| formula | space group | functional | occupation n_4p per Br atom | occupied Br 4p band center relative to the valence band maximum [eV] | occupation n_3p per Cl atom | occupied Cl 3p band center relative to the valence band maximum [eV] |
|---|---|---|---|---|---|---|
| C5H5BrClN | Pca2_1, orthorhombic | r2SCAN+rVV10 | 4.9 | -2.49 | 5.7 | -0.30 |